Crystal  Space group  Method  Result
TaV₆Ge₆  P6/mmm, No. 191  r2SCAN  unit cell volume 192.0 Å³; number of formula units Z 1
BeGeAs2  R3m  PBE  unit cell volume (hexagonal axes) 245.0 Å³; number of atoms in the cell 12
MgBe₇  P6̄m2, No. 187  PET-OMAD-S (machine-learned potential)  conventional cell volume (8 atoms) 76.81 Å³
RbHf₁₂B₁₆Bi₇  P3m1, No. 156  r2SCAN+rVV10  unit cell volume 601.9 Å³; number of atoms in the cell 36
AgAu₂Bi  F4̄3m, No. 216  r2SCAN  conventional cell volume (16 atoms) 329.1 Å³; volume per atom 20.57 Å³
CoNi4Cu2  C2/m  EAM (force field)  unit cell volume (Z = 2) 156.5 Å³; volume per atom 11.18 Å³
Bi₂SbSe₃  P3m1, No. 156  PBE+rVV10L  conventional cell volume 352.3 Å³; number of formula units Z 2; volume per atom 29.36 Å³
RbGaH₃  Imm2, No. 44  r2SCAN  unit cell volume 395.0 Å³; number of formula units Z 4; volume per atom 19.75 Å³
NbV2S3  R32  PET-OMAD-S (machine-learned potential)  unit cell volume (hexagonal axes, 18 atoms) 245.5 Å³; volume per atom 13.64 Å³
BaReH9  P63/mmc  PET-OMAD-S (machine-learned potential)  cell volume V 218.0 Å³; number of formula units Z 2
AcTh₂  P3̄m1, No. 164  r2SCAN  conventional cell volume 107.2 Å³; number of formula units Z 1; volume per atom 35.73 Å³
BaBi₂S₃O₃  Cm, No. 8  r2SCAN  unit-cell volume 396.8 Å³; number of atoms in the cell 18
HfTa₂WC₄  R3m, No. 160  LAK  unit cell volume (hexagonal axes, Z = 3) 273.7 Å³
Ba₆Rh₂PtAu  R3, No. 146  r2SCAN  volume of the unit cell (hexagonal axes) 1160 Å³; number of formula units Z 3
TiOsIrGa  F-43m  r2SCAN  unit cell volume (Z = 4) 226.2 Å³
Tl₂Cd₅Te₃F₆  I4̄m2, No. 119  r2SCAN+rVV10  volume of the conventional unit cell 746.6 Å³; number of atoms in the cell 32
tantalum diphosphide (TaP₂)  P6/mmm, No. 191  r2SCAN  unit-cell volume (Z = 1) 43.82 Å³; volume per atom 14.61 Å³
LuCuS2  P3m1  r2SCAN  volume of the conventional unit cell 77.48 Å³; number of formula units Z 1
ZnAlPS  R3m, No. 160  HSEsol  volume of the conventional unit cell (hexagonal axes) 236.9 Å³; number of atoms in the cell 12
Lu6Nb3C8  P1  r2SCAN  cell volume V (Z = 1) 242.8 Å³
FePd₂Al₄  R3̄m, No. 166  r2SCAN  unit cell volume (hexagonal axes, 21 atoms) 305.7 Å³
sodium yttrium sulfide (NaYS₂)  R3m, No. 160  r2SCAN  unit-cell volume (hexagonal axes) 278.2 Å³; number of formula units Z 3
InLiO  P4/mmm, No. 123  LDA  cell volume (3 atoms) 38.01 Å³; volume per atom 12.67 Å³
SnCd₃SeTe₃  Amm2, No. 38  r2SCAN-L  conventional cell volume (Z = 2) 528.8 Å³